[r2SCAN+U] BaTi₂Nb₂O₆ (P4/mmm, tetragonal): G-modulus = 106 GPa, Young's modulus E = 270 GPa, Poisson's ratio ν = 0.27, density = 6.18 g cm⁻³, B = 194 GPa, AU = 0.24
[r2SCAN] FeB₂ (Pnma, orthorhombic): G-modulus = 255 GPa, Young's modulus E = 608 GPa
[r2SCAN] NaCu₂O₂ (Pnma, orthorhombic): G-modulus = 36.2 GPa, Young's modulus E = 93.4 GPa, Poisson's ratio ν = 0.29, density = 5.11 g cm⁻³, B = 67.6 GPa, AU = 1.4
[r2SCAN] Y₅InGa₂ (I4/mcm, tetragonal): G-modulus = 38.7 GPa, Young's modulus E = 95.7 GPa, Poisson's ratio ν = 0.24, density = 5.37 g cm⁻³, B = 60.1 GPa, AU = 0.56
[r2SCAN] LiZnAlF₆ (P-31c, trigonal): G-modulus = 30.0 GPa, Young's modulus E = 76.9 GPa, Poisson's ratio ν = 0.28, density = 3.73 g cm⁻³, B = 54.6 GPa, AU = 0.86
[r2SCAN] pyrite-type NiP₂: G-modulus = 121 GPa, Young's modulus E = 288 GPa, Poisson's ratio ν = 0.19, density = 4.98 g cm⁻³, B = 157 GPa, AU = 0.46; vs observed: density = 4.86 g/cm³ (pyrite, 298 K)
[r2SCAN+U+rVV10] C₃H₃LiMnO₆ (P2₁3, cubic): G-modulus = 12.3 GPa, Young's modulus E = 29.9 GPa, Poisson's ratio ν = 0.22, density = 2.02 g cm⁻³, B = 17.7 GPa, AU = 0.35
[r2SCAN] RuAl₃ (Cmcm, orthorhombic): G-modulus = 82.2 GPa, Young's modulus E = 206 GPa, Poisson's ratio ν = 0.25, density = 5.05 g cm⁻³, B = 136 GPa, AU = 0.29
[r2SCAN] Ba2FeIr3O12 (R-3m): G-modulus = 73.1 GPa, Young's modulus E = 183 GPa, Poisson's ratio ν = 0.25, density = 7.58 g cm⁻³, B = 123 GPa, AU = 0.09
[r2SCAN] Ca₂RuSbO₆ (P2₁/c, monoclinic): G-modulus = 75.0 GPa, Young's modulus E = 197 GPa, Poisson's ratio ν = 0.31, density = 5.60 g cm⁻³, B = 172 GPa, AU = 0.26
[r2SCAN] CaRh₆SiAs₃ (P-6m2, hexagonal): G-modulus = 78.0 GPa, Young's modulus E = 206 GPa, Poisson's ratio ν = 0.32, density = 9.06 g cm⁻³, B = 193 GPa, AU = 0.13
[r2SCAN] Nb₂Mn₃Ru (P6₃/mmc, hexagonal): G-modulus = 89.4 GPa, Young's modulus E = 226 GPa, Poisson's ratio ν = 0.26, density = 8.46 g cm⁻³, B = 158 GPa, AU = 0.07
[r2SCAN+rVV10] alpha-MoO₃: G-modulus = 60 GPa, Young's modulus E = 146 GPa
[r2SCAN] ZrRhP (Pnma): G-modulus = 109 GPa, Young's modulus E = 278 GPa
[r2SCAN] SrYPd2 (P4/mmm): G-modulus = 25.8 GPa, Young's modulus E = 67.8 GPa, Poisson's ratio ν = 0.31, density = 6.87 g cm⁻³, B = 61.1 GPa, AU = 0.38
[r2SCAN] Cu₃Zn₂S₅ (R3m, rhombohedral): G-modulus = 26 GPa, Young's modulus E = 70 GPa
[r2SCAN+rVV10] Tl₃Sr₂US₆ (C2/m, monoclinic): G-modulus = 21.8 GPa, Young's modulus E = 55.6 GPa, Poisson's ratio ν = 0.28, density = 6.07 g cm⁻³, B = 41.1 GPa, AU = 0.70
[r2SCAN] PrTa3O9 (P21/m): G-modulus = 92.4 GPa, Young's modulus E = 229 GPa, Poisson's ratio ν = 0.24, density = 8.13 g cm⁻³, B = 144 GPa, AU = 0.62
[r2SCAN] CaZrPt2As2 (P63/mmc): G-modulus = 35.3 GPa, Young's modulus E = 95.4 GPa, Poisson's ratio ν = 0.35, density = 9.40 g cm⁻³, B = 98.0 GPa, AU = 1.2
[r2SCAN] Sr2InGe (Amm2): G-modulus = 27.4 GPa, Young's modulus E = 65.6 GPa, Poisson's ratio ν = 0.20, density = 4.64 g cm⁻³, B = 35.9 GPa, AU = 0.12
[r2SCAN+rVV10] CsSrH₃ (Pm-3m, cubic): G-modulus = 16 GPa, Young's modulus E = 39 GPa
[r2SCAN] Mg3Pd (P63cm): G-modulus = 20.7 GPa, Young's modulus E = 56.0 GPa, Poisson's ratio ν = 0.35, density = 3.88 g cm⁻³, B = 63.6 GPa, AU = 0.24
[r2SCAN] BaPdInGe₂ (I4mm, tetragonal): G-modulus = 31.8 GPa, Young's modulus E = 82.4 GPa, Poisson's ratio ν = 0.30, density = 7.07 g cm⁻³, B = 67.8 GPa, AU = 0.08
[r2SCAN] Mg₅NiAg₄ (P4/mmm, tetragonal): G-modulus = 30.7 GPa, Young's modulus E = 81.0 GPa, Poisson's ratio ν = 0.32, density = 5.92 g cm⁻³, B = 74.8 GPa, AU = 3.8